HSE06 hybrid DFT run on yttrium molybdenum boride YMoB₄ (Pbam) finished: cell volume = 250.8 Å³, number of formula units Z = 4
r2SCAN meta-GGA run on MnCoB (Pnma) finished: cell volume (Z = 4) = 114.4 Å³
DFT-LDA run on manganese chromium oxide MnCr₂O₄ (I4₁md) finished: cell volume (28 atoms) = 277.9 Å³
r2SCAN meta-GGA run on intermetallic Ca₃Ni₆Cu₂Al (R3̄m) finished: cell volume (hexagonal axes, Z = 3) = 536.4 Å³
r2SCAN meta-GGA run on aluminum lutetium scandium oxide Al₃LuSc₂O₉ (P3m1) finished: cell volume (Z = 1) = 174.9 Å³
HSEsol run on MgZnO2 (I41/amd) finished: cell volume (16 atoms) = 148.6 Å³
r2SCAN meta-GGA run on gadolinium lutetium aluminum oxide GdLuAl₂O₆ (Pmn2₁) finished: cell volume = 203.2 Å³, number of atoms in the cell = 20
r2SCAN meta-GGA run on magnesium zinc mercury fluoride Mg₂ZnHgF₄ (P2/m) finished: cell volume = 131.5 Å³, number of atoms in the cell = 8, volume per atom = 16.44 Å³
DFT-LDA run on Hg7SeSTe5 (Cm) finished: cell volume (28 atoms) = 878.7 Å³
r2SCAN+rVV10 run on tin iridium telluride SnIrTe₄ (C2/m) finished: cell volume = 333.4 Å³, number of atoms in the cell = 12
DFT (PBE) run on Ca2ScTaO6 (P4/mmm) finished: cell volume (Z = 1) = 130.6 Å³
r2SCAN meta-GGA run on ZnCu₂SiS₄ (Pc) finished: cell volume (Z = 2) = 287.0 Å³
r2SCAN meta-GGA run on scandium copper germanide Sc₃Cu₄Ge₂ (P6̄2m) finished: cell volume (9 atoms) = 142.4 Å³
r2SCAN meta-GGA run on Zn₄P₆ON₁₂ (I4̄3m) finished: cell volume (Z = 2) = 516.6 Å³
PET-OMat-S (machine-learned potential) run on intermetallic Y₅CoHg₄ (P4/mmm) finished: cell volume = 244.7 Å³, number of atoms in the cell = 10
r2SCAN+rVV10 run on lithium magnesium sulfide Li₂MgS₂ (P3̄m1) finished: cell volume (Z = 2) = 158.9 Å³, volume per atom = 15.89 Å³
PET-OMat-S (machine-learned potential) run on intermetallic Ca₄ZnAg (I422) finished: cell volume (12 atoms) = 376.1 Å³
SevenNet-0 (machine-learned potential) run on bismuth indium oxide BiInO₃ (Pnma) finished: cell volume = 285.1 Å³, number of formula units Z = 4
WC run on intermetallic Hf₂PdCu (P4/mmm) finished: cell volume (4 atoms) = 68.52 Å³
r2SCAN meta-GGA run on barium gallium aluminum silicide Ba₃GaAlSi₂ (Imm2) finished: cell volume = 435.3 Å³, number of formula units Z = 2, volume per atom = 31.09 Å³
DFT (PBEsol) run on SrGe₆N₈ (Imm2) finished: cell volume = 407.1 Å³, number of atoms in the cell = 30
PET-MAD-S 1.6 (machine-learned potential) run on strontium chromium oxide SrCrO₄ (P2₁/c) finished: cell volume (Z = 4) = 342.9 Å³
DFT (PBEsol) run on ordered Cd₀.₇₅Hg₀.₂₅S (P4̄3m) (remark: doubtful) finished: cell volume = 199.9 Å³, number of atoms in the cell = 8
r2SCAN meta-GGA run on intermetallic Cr₂MoIr₆Zn₃ (Cmmm) finished: cell volume = 327.2 Å³, number of formula units Z = 2, volume per atom = 13.63 Å³
HSE06 hybrid DFT run on LaPd2Ga (P63/mmc) finished: cell volume (Z = 2) = 165.1 Å³
DFT (PBEsol) run on Cr2O3 (R-3c) finished: cell volume (hexagonal axes, 30 atoms) = 279.4 Å³, volume per atom = 9.314 Å³
r2SCAN+rVV10 run on ytterbium chromium antimonide YbCrSb (P4/nmm) finished: cell volume = 139.7 Å³, number of atoms in the cell = 6, volume per atom = 23.28 Å³
DFT (PBE) run on intermetallic PrRhBi (Pnma) finished: cell volume (12 atoms) = 293.8 Å³
DFT (PBEsol) run on Y2ZrN3 (P-3m1) finished: cell volume (Z = 1) = 79.76 Å³
vdW-DF-cx run on magnesium cadmium mercury telluride Mg₂Cd₃Hg₃Te₈ (P222) finished: cell volume (16 atoms) = 558.5 Å³, volume per atom = 34.91 Å³
r2SCAN+D3(BJ) run on O₂BrF (Cc) finished: cell volume (16 atoms) = 254.7 Å³, volume per atom = 15.92 Å³
DFT (PBEsol) run on intermetallic SrLa₂Cu₆ (P6/mmm) finished: cell volume = 180.9 Å³, number of atoms in the cell = 9